BaRh2Ge2As4 [P2/m] (no spin) was studied in DFT (r2SCAN), where its crystallographic density Dx equals 6.71 g/cm^3, its cohesive energy per atom equals 3.95 eV per atom and its DOS at EF equals 0.439 per eV per atom.
Within r2SCAN+rVV10, amorphous Al42Te58 oxide (remark: a learned potential made the glass) is found to have a mass density ρm of 4.67 g/cm^3.